Ba6Co7F26 (Cm) was studied in r2SCAN+U, where its opposite-spin valence band edge below the VBM equals 0.05 eV and its opposite-spin conduction band edge above the CBM equals 0.28 eV. Within r2SCAN+U, Rb7EuFe6O2(PO4)8 (P-1) is found to have an opposite-spin valence band edge below the VBM of 0.05 eV and an opposite-spin conduction band edge above the CBM of 2.08 eV. MgSc2V2O8 (C2) was studied in r2SCAN+U, where its opposite-spin valence band edge below the VBM equals 1.89 eV and its opposite-spin conduction band edge above the CBM equals 0.75 eV. Within r2SCAN+U, RbPuV2O8 (C2/m) is found to have an opposite-spin valence band edge below the VBM of 0.45 eV and an opposite-spin conduction band edge above the CBM of 0.59 eV. K6NpO6 (R-3) was studied in r2SCAN+U, where its opposite-spin valence band edge below the VBM equals 0.20 eV and its opposite-spin conduction band edge above the CBM equals 0.05 eV. Within r2SCAN+U, Li2CeLuF8 (I-4) is found to have an opposite-spin valence band edge below the VBM of 3.97 eV and an opposite-spin conduction band edge above the CBM of 0.87 eV. Within r2SCAN+U, Np2CmO6 (C2) is found to have an opposite-spin valence band edge below the VBM of 1.70 eV and an opposite-spin conduction band edge above the CBM of 0.87 eV. K3Ce2PuSe6 (C2/m) was studied in r2SCAN+rVV10, where its opposite-spin valence band edge below the VBM equals 1.61 eV and its opposite-spin conduction band edge above the CBM equals 0.79 eV. Within r2SCAN+U+rVV10, MnInCl6 (C2) is found to have an opposite-spin valence band edge below the VBM of 0.84 eV and an opposite-spin conduction band edge above the CBM of 2.48 eV. Co7(TeO3)4Br6 (C2/c) was studied in r2SCAN+U, where its opposite-spin valence band edge below the VBM equals 0.02 eV and its opposite-spin conduction band edge above the CBM equals 0.31 eV. Within r2SCAN+U, CsNiPdF6 (C2) is found to have an opposite-spin valence band edge below the VBM of 0.83 eV and an opposite-spin conduction band edge above the CBM of 0.50 eV. Rb3Pa2UAs6 (C2/m) was studied in r2SCAN+rVV10, where its opposite-spin valence band edge below the VBM equals 0.09 eV and its opposite-spin conduction band edge above the CBM equals 0.42 eV. Within r2SCAN+rVV10, Rb2LaPuSe4 (P2/m) is found to have an opposite-spin valence band edge below the VBM of 1.14 eV and an opposite-spin conduction band edge above the CBM of 0.81 eV. Gd3Y13O24 (C2) was studied in r2SCAN, where its opposite-spin valence band edge below the VBM equals 0.05 eV and its opposite-spin conduction band edge above the CBM equals 0.01 eV. CrP4O12 (P-1) was studied in r2SCAN+U, where its opposite-spin valence band edge below the VBM equals 0.59 eV and its opposite-spin conduction band edge above the CBM equals 0.73 eV. Within r2SCAN, double perovskite Pr2MgIrO6 is found to have an opposite-spin valence band edge below the VBM of 0.12 eV and an opposite-spin conduction band edge above the CBM of 2.68 eV. Within r2SCAN+U, NaNi3O6 (C2/m) is found to have an opposite-spin valence band edge below the VBM of 0.87 eV and an opposite-spin conduction band edge above the CBM of 0.28 eV. CaGd4O7 (P-1) was studied in r2SCAN, where its opposite-spin valence band edge below the VBM equals 0.06 eV and its opposite-spin conduction band edge above the CBM equals 0.04 eV. LuCmV2O8 (I-4m2) was studied in r2SCAN, where its opposite-spin valence band edge below the VBM equals 0.97 eV and its opposite-spin conduction band edge above the CBM equals 0.10 eV. Within r2SCAN+U+rVV10, K3TiCl6 (P21/c) is found to have an opposite-spin valence band edge below the VBM of 1.69 eV and an opposite-spin conduction band edge above the CBM of 0.61 eV. NbP2S6 (P1) was studied in r2SCAN+rVV10, where its opposite-spin valence band edge below the VBM equals 0.95 eV and its opposite-spin conduction band edge above the CBM equals 0.18 eV. Li2PbNpCl8 (P-1) was studied in r2SCAN+U, where its opposite-spin valence band edge below the VBM equals 0.18 eV and its opposite-spin conduction band edge above the CBM equals 0.68 eV. Rb2PbNpBr8 (P2/m) was studied in r2SCAN+U, where its opposite-spin valence band edge below the VBM equals 0.04 eV and its opposite-spin conduction band edge above the CBM equals 0.79 eV. Sr2AgZnF8 (P-1) was studied in r2SCAN, where its opposite-spin valence band edge below the VBM equals 0.58 eV and its opposite-spin conduction band edge above the CBM equals 3.18 eV.